DFT results

Q: What does r²SCAN give for tetragonal La2Rh4PtAs3 (space group P-4m2)?
A: The mean Bader basin volume (La) is 20.1 Å³, the mean Bader basin volume (Rh) is 18.1 Å³, the mean Bader basin volume (Pt) is 20.5 Å³ and the mean Bader basin volume (As) is 17.6 Å³.

Q: What does r²SCAN give for tetragonal Ti8Cu3Ag (space group P4/mmm)?
A: The mean Bader basin volume (Ti) is 13.3 Å³, the mean Bader basin volume (Cu) is 18.1 Å³ and the mean Bader basin volume (Ag) is 21.9 Å³.